- tetragonal Lu2Ru in I4/mcm: r²SCAN+DMFT at 600 K with a fixed double counting minimum of the magnetic-ion character at the VBM and at the CBM (DMFT, 0 if gapless or if the gap is set by a wide band) 0.00 %, electronic heat capacity coefficient by DMFT 3.57 mJ/(mol K²)